DFT results

## KPuO4 (C2/c)
r2SCAN results
energy above the hull (EAH): 30 meV atom⁻¹
atomization energy per atom: 4.97 eV per atom
ρ_calc: 6.00 g/cc
energy of formation including the spin-orbit interaction: -2.470 eV per atom

## thallium molybdenum oxide (Tl4Mo5O17) (P-1)
r2SCAN results
energy above the hull (EAH): 1 meV atom⁻¹
atomization energy per atom: 5.14 eV per atom
ρ_calc: 6.10 g/cc
energy of formation including the spin-orbit interaction: -1.854 eV per atom

## sodium vanadium sulfide (NaV5S8) (Cm)
r2SCAN results
energy above the hull (EAH): 14 meV atom⁻¹
atomization energy per atom: 4.68 eV per atom
ρ_calc: 3.53 g/cc

## Cr2O2BrF (Pmm2)
r2SCAN+U+rVV10 results
energy above the hull (EAH): 83 meV atom⁻¹
ρ_calc: 4.61 g/cc

## Pb2V2O11Se2 (P-1)
r2SCAN results
energy above the hull (EAH): 0.0 meV atom⁻¹
atomization energy per atom: 4.71 eV per atom
ρ_calc: 5.88 g/cc
energy of formation including the spin-orbit interaction: -1.654 eV per atom
observed: density = 5.914 g/cm³ (triclinic, from X-ray cell)

## IBrCl (P1)
r2SCAN+rVV10 results
energy above the hull (EAH): 15 meV atom⁻¹
atomization energy per atom: 1.59 eV per atom
ρ_calc: 3.70 g/cc
energy of formation including the spin-orbit interaction: -0.179 eV per atom

## C4H2Cl2N2 (P21/c)
r2SCAN+rVV10 results
energy above the hull (EAH): 240 meV atom⁻¹
atomization energy per atom: 4.81 eV per atom
ρ_calc: 1.83 g/cc

## potassium lithium bismuth oxide (KLi6BiO6) (R-3m)
r2SCAN results
energy above the hull (EAH): 0.0 meV atom⁻¹
atomization energy per atom: 3.96 eV per atom
ρ_calc: 4.32 g/cc
energy of formation including the spin-orbit interaction: -1.806 eV per atom

## CdMnGeCl6 (P42nm)
r2SCAN+U+rVV10 results
energy above the hull (EAH): 48 meV atom⁻¹
ρ_calc: 3.42 g/cc

## rubidium potassium uranium bromide (RbK2UBr6) (R3)
r2SCAN+U results
energy above the hull (EAH): 35 meV atom⁻¹
ρ_calc: 3.53 g/cc

## Li13P4N10Cl3 (Fm-3m)
r2SCAN results
energy above the hull (EAH): 0.0 meV atom⁻¹
atomization energy per atom: 4.01 eV per atom
ρ_calc: 2.30 g/cc

## K3Tb2DyO6 (C2/m)
r2SCAN results
remark: 4f levels left out
energy above the hull (EAH): 0.0 meV atom⁻¹
ρ_calc: 5.94 g/cc